Within r²SCAN, Ti5MoIr4 (P4/mmm) is found to have a bare Drude plasma energy of 4.25 eV, a minimum Drude plasma frequency over polarization directions of 2.15 eV, a lowest plasmon energy ħω_pl of 11.39 eV, a solar absorptance of an opaque sample of 41 %, a daylight transmittance of a 10 nm film of 19 % and a spectral extent of optical hyperbolicity of 0.00 eV.
NiBi (Cmcm, no. 63) was studied in r²SCAN, where its spectral extent of optical hyperbolicity equals 0.00 eV and its average interband ε₂ between 800 and 2500 nm equals 52.
Within r2SCAN with HSE06 band edges, an I-on-O antisite defect in NdBi2O4I (P4/mmm, no. 123) (growth conditions giving the lowest defect formation energy) is found to have a defect formation energy with EF halfway between the VBM and CBM of 3.95 eV.
Within r²SCAN, a small hole polaron in Sr2Bi2O7 (Imma, no. 74) is found to have a polaron binding energy of 0.34 eV, a level energy relative to the VBM (E − E_VBM) of 1.00 eV, a lattice distortion energy of 0.66 eV and a barrier height for site-to-site hopping of 0.09 eV.
Within r²SCAN, Zr6MnRu5 (Immm) is found to have a N(EF) of 0.26 per eV per atom.
Within the Boltzmann equation for a metal (on r2SCAN's electron-phonon coupling, with PBEsol's spin-orbit correction), rock-salt SnP (Fm-3m, no. 225) is found to have a conduction-electron mean free path at room temperature calculated with r2SCAN plus any correction for spin-orbit interaction of 10.4 nm, a phonon-limited electrical resistivity at room temperature of 9.18 micro-ohm cm, a r2SCAN square-wire resistivity ρ (w = 8 nm, T = 300 K, any SOC correction included) of 15.8 micro-ohm cm, a τ_Drude (300 K, r2SCAN, SOC-corrected where applicable) of 6.9 fs, a r2SCAN electrical resistivity anisotropy ratio (max/min, including any SOC correction) of 1.00 and a phonon-limited resistivity at room temperature along the most conductive direction (r2SCAN, with any spin-orbit correction) of 9.18 micro-ohm cm.
La5Fe2 (C2/c, no. 15) was studied in r²SCAN, where its incompressibility equals 30 GPa.
K3V(O2)4 (I-42m, no. 121) was studied in r²SCAN, where its in-plane (ab) hole effective mass equals 4.0 m_0 and its hole effective mass along the c axis equals 34 m_0.
Within HSE, MgCd2Te3 (Cc, no. 9) is found to have a magnetic moment of 0.00 μB per atom.
The (10-1) face of Zr3ON (C2/m, no. 12) was studied in r²SCAN, where its E_vac − EF equals 2.98 eV.
BaLaZn4 (P6/mmm, no. 191) was studied in r²SCAN, where its principal component of the electric field gradient at the barium site equals -6.03 ×10²¹ V/m², its Ba quadrupolar asymmetry parameter ηQ equals 0.00, its magnitude of the Ba quadrupole coupling constant equals 34.4 MHz, its highest ν_NQR(Ba) equals 17.2 MHz, its principal component of the electric field gradient at the lanthanum site equals 12.5 ×10²¹ V/m² and its La quadrupolar asymmetry parameter ηQ equals 0.00.
ordered AuBr0.75Cl0.25 (Cmm2, no. 35) was studied in r2SCAN+rVV10, where its me*[010] equals 0.74 m_0, its electron effective mass along [100] equals 0.75 m_0 and its electron effective mass along the c axis equals 0.89 m_0.
TiV3Pd8 (Pmmm, no. 47) was studied in r²SCAN, where its maximum on-site magnetic moment equals 1.63 Bohr magnetons, its Js equals 0.00 T, its abs((N_↑ − N_↓)/(N_↑ + N_↓)) at EF equals 0.00 % and its lowest energy among non-FM spin configurations, referenced to FM equals -92 meV per magnetic atom.
Within r2SCAN with HSE06 band edges, a Mg-on-Sn antisite defect in inverse spinel Mg2SnO4 (Imma, no. 74) (remark: further charges may be stable) is found to have a full width at half maximum of the emission band at room temperature for electron capture at charge -1 of 0.53 eV.
Within GGA-PBEsol, CaMg4Zn (Pmma, no. 51) is found to have a ΔEf of -0.10 eV per atom.
Within r2SCAN+rVV10, Mg3SbP (R-3, no. 148) is found to have an average volume per atom of 23.9 Å³ per atom.
Within r2SCAN+rVV10, FrPd2Cl8 (P2/m, no. 10) is found to have a ΔEf of -0.91 eV per atom.
Within r²SCAN, Ce2NiPuS5 (Cmc21, no. 36) is found to have a theoretical fundamental gap including spin–orbit effects of 0.00 eV.
An O-site vacancy in perovskite CaTiO3 (Pnma, no. 62) (4c site at fractional coordinates (0.48, 0.25, 0.58), growth optimized for forming this defect) was studied in r2SCAN with HSE06 band edges (remark: further charges may be stable; By its imaginary polar vibration the perfect crystal would distort at 0 K, and these numbers are for the undistorted form), where its defect formation energy with EF halfway between the VBM and CBM equals -2.69 eV.
Rh2Pd3Pt3 (Immm, no. 71) was studied in r²SCAN, where its N(EF) equals 1.05 per eV per atom.
Within r²SCAN, Y3BiRu4O14 (R-3m, no. 166) is found to have a 298 K rms displacement ⟨u_c²⟩^(1/2) of yttrium atoms of 0.086 Å, a 298 K rms displacement ⟨u_⊥c²⟩^(1/2) of yttrium atoms of 0.076 Å, a 298 K rms displacement ⟨u_c²⟩^(1/2) of bismuth atoms of 0.057 Å, a 298 K rms displacement ⟨u_⊥c²⟩^(1/2) of bismuth atoms of 0.092 Å, a 298 K rms displacement ⟨u_c²⟩^(1/2) of ruthenium atoms of 0.053 Å and a 298 K rms displacement ⟨u_⊥c²⟩^(1/2) of ruthenium atoms of 0.052 Å.
Within r²SCAN, TaSi2 (I4/mmm) is found to have a ΔEf of -0.38 eV per atom. Experiment gives TaSi2 (P6222) a formation enthalpy of -27.9 kcal/mol (298 K).
Within r²SCAN, Zr4CO (Pnc2, no. 30) is found to have a phonon cutoff energy of 74 meV.
β-Cu7PSe6 was studied in r²SCAN, where its volumetric mass density equals 6.18 g/cm3.